Simulation summary

| Formula | Space group | Theory | Result |
|---|---|---|---|
| Pb2In(PO4)(P2O7) | P21/c | r2SCAN | In 5p orbital occupancy per atom 0.8; normalized first moment of the occupied In 5p projected density of states about the VBM -4.99 eV; P 3p orbital occupancy per atom 1.1; normalized first moment of the occupied P 3p projected density of states about the VBM -5.10 eV; O 2p orbital occupancy per atom 5.0; normalized first moment of the occupied O 2p projected density of states about the VBM -2.83 eV |
| Nb2SrCs2O7 | #12 | r2SCAN | Cs 5p orbital occupancy per atom 5.9; normalized first moment of the occupied Cs 5p projected density of states about the VBM -7.24 eV; Nb 4d orbital occupancy per atom 2.6; normalized first moment of the occupied Nb 4d projected density of states about the VBM -3.54 eV; O 2p orbital occupancy per atom 5.0; normalized first moment of the occupied O 2p projected density of states about the VBM -2.11 eV |
| InBiPb2S5 | #36 | r2SCAN+rVV10 | In 5s orbital occupancy per atom 1.0; normalized first moment of the occupied In 5s projected density of states about the VBM -6.56 eV; In 5p orbital occupancy per atom 1.6; S 3p orbital occupancy per atom 4.7; normalized first moment of the occupied S 3p projected density of states about the VBM -2.27 eV |
| PtInGe | R-3m | r2SCAN | Pt 5d orbital occupancy per atom 9.0; band center ε_5d − EF of occupied Pt states -3.94 eV; In 5s orbital occupancy per atom 1.1; band center ε_5s − EF of occupied In states -6.01 eV; In 5p orbital occupancy per atom 1.9; band center ε_5p − EF of occupied In states -4.04 eV |
| Ni15TiSb4 | #123 | r2SCAN | Ti 3d orbital occupancy per atom 2.9; band center ε_3d − EF of occupied Ti states -2.89 eV; Ni 3d orbital occupancy per atom 8.9; band center ε_3d − EF of occupied Ni states -2.12 eV; Sb 5s orbital occupancy per atom 1.6; band center ε_5s − EF of occupied Sb states -11.14 eV |
| C31H16BF13N2 | #1 | r2SCAN+rVV10 | C 2p orbital occupancy per atom 2.6; normalized first moment of the occupied C 2p projected density of states about the VBM -5.41 eV; H 1s orbital occupancy per atom 0.7; normalized first moment of the occupied H 1s projected density of states about the VBM -5.79 eV; B 2p orbital occupancy per atom 1.1; normalized first moment of the occupied B 2p projected density of states about the VBM -7.01 eV |
| Mg3Au2Bi | P4/mmm | r2SCAN | Au 5d orbital occupancy per atom 9.8; band center ε_5d − EF of occupied Au states -5.13 eV; Bi 6s orbital occupancy per atom 1.9; band center ε_6s − EF of occupied Bi states -11.09 eV; Bi 6p orbital occupancy per atom 3.8; band center ε_6p − EF of occupied Bi states -3.04 eV |
| Pa3CeCs3Se8 | #166 | r2SCAN+rVV10 | Pa 5f orbital occupancy per atom 1.9; band center ε_5f − EF of occupied Pa states -0.95 eV; Se 4p orbital occupancy per atom 4.6; band center ε_4p − EF of occupied Se states -3.58 eV |
| Al2Ba3Ge4 | #12 | r2SCAN | Ge 4p orbital occupancy per atom 3.5; band center ε_4p − EF of occupied Ge states -1.89 eV |
| PtPd5Mn4 | #12 | r2SCAN | Mn 3d orbital occupancy per atom 5.4; band center ε_3d − EF of occupied Mn states -3.19 eV; Pd 4d orbital occupancy per atom 9.4; band center ε_4d − EF of occupied Pd states -2.92 eV; Pt 5d orbital occupancy per atom 9.2; band center ε_5d − EF of occupied Pt states -3.15 eV |
| ordered Zn4As2.5P0.5 | #216 | r2SCAN | P 3p orbital occupancy per atom 4.6; band center ε_3p − EF of occupied P states -2.83 eV |
| C26H32N4NiO4P2S4 | #2 | r2SCAN+rVV10 | N 2p orbital occupancy per atom 3.9; normalized first moment of the occupied N 2p projected density of states about the VBM -5.67 eV; H 1s orbital occupancy per atom 0.6; normalized first moment of the occupied H 1s projected density of states about the VBM -6.62 eV; Ni 3d orbital occupancy per atom 8.4; normalized first moment of the occupied Ni 3d projected density of states about the VBM -1.83 eV |
| NiTa3C | #63 | r2SCAN | Ta 5d orbital occupancy per atom 3.9; band center ε_5d − EF of occupied Ta states -2.99 eV; Ni 3d orbital occupancy per atom 8.7; band center ε_3d − EF of occupied Ni states -2.63 eV; C 2p orbital occupancy per atom 3.3; band center ε_2p − EF of occupied C states -4.81 eV |
| C7H10Al3FNO12P3 | P-1 | r2SCAN+rVV10 | C 2p orbital occupancy per atom 2.9; normalized first moment of the occupied C 2p projected density of states about the VBM -4.18 eV; P 3p orbital occupancy per atom 1.1; normalized first moment of the occupied P 3p projected density of states about the VBM -5.23 eV; O 2p orbital occupancy per atom 5.1; normalized first moment of the occupied O 2p projected density of states about the VBM -2.80 eV |
| C12H8MnN2Se3Sn | #2 | r2SCAN+rVV10 | Se 4p orbital occupancy per atom 4.7; normalized first moment of the occupied Se 4p projected density of states about the VBM -2.25 eV |
| Cs2KSn2Br7 | I4/mmm | r2SCAN+rVV10 | Cs 5p orbital occupancy per atom 6.0; normalized first moment of the occupied Cs 5p projected density of states about the VBM -9.11 eV; K 3p orbital occupancy per atom 6.0; normalized first moment of the occupied K 3p projected density of states about the VBM -15.17 eV; Sn 5s orbital occupancy per atom 1.9; normalized first moment of the occupied Sn 5s projected density of states about the VBM -6.09 eV |
| Ru2NiLa6Cl3 | #12 | r2SCAN+rVV10 | La 5d orbital occupancy per atom 2.0; band center ε_5d − EF of occupied La states -1.88 eV; La 4f orbital occupancy per atom 0.2; band center ε_4f − EF of occupied La states -1.76 eV; Ni 3d orbital occupancy per atom 8.9; band center ε_3d − EF of occupied Ni states -1.95 eV |
| CrAc6Si2S14 | #1 | r2SCAN+rVV10 | S 3p orbital occupancy per atom 4.6; normalized first moment of the occupied S 3p projected density of states about the VBM -3.49 eV |
| Ti3AsN2 | #194 | r2SCAN | N 2p orbital occupancy per atom 4.2; band center ε_2p − EF of occupied N states -5.64 eV |
| TaTi3C2 | #166 | r2SCAN | Ti 3d orbital occupancy per atom 2.8; band center ε_3d − EF of occupied Ti states -2.17 eV; Ta 5d orbital occupancy per atom 3.9; band center ε_5d − EF of occupied Ta states -2.90 eV; C 2p orbital occupancy per atom 3.3; band center ε_2p − EF of occupied C states -4.03 eV |
| Mn4WTa | #216 | r2SCAN | Ta 5d orbital occupancy per atom 4.1; band center ε_5d − EF of occupied Ta states -2.52 eV; W 5d orbital occupancy per atom 5.1; band center ε_5d − EF of occupied W states -2.52 eV; Mn 3d orbital occupancy per atom 5.8; band center ε_3d − EF of occupied Mn states -2.32 eV |
| SiSF2 | #52 | r2SCAN+rVV10 | Si 3p orbital occupancy per atom 1.0; normalized first moment of the occupied Si 3p projected density of states about the VBM -4.85 eV; S 3p orbital occupancy per atom 4.5; normalized first moment of the occupied S 3p projected density of states about the VBM -2.01 eV; F 2p orbital occupancy per atom 5.6; normalized first moment of the occupied F 2p projected density of states about the VBM -5.09 eV |
| Hf4SbAsP2 | P-6m2 | r2SCAN | Hf 5d orbital occupancy per atom 3.2; band center ε_5d − EF of occupied Hf states -3.34 eV; Sb 5s orbital occupancy per atom 1.5; band center ε_5s − EF of occupied Sb states -10.07 eV; Sb 5p orbital occupancy per atom 3.6; band center ε_5p − EF of occupied Sb states -3.27 eV |
| Ni2BiBP2O10 | #11 | r2SCAN+U | Bi 6s orbital occupancy per atom 1.8; normalized first moment of the occupied Bi 6s projected density of states about the VBM -8.05 eV; Bi 6p orbital occupancy per atom 1.3; normalized first moment of the occupied Bi 6p projected density of states about the VBM -3.77 eV; Ni 3d orbital occupancy per atom 8.2; normalized first moment of the occupied Ni 3d projected density of states about the VBM -2.30 eV |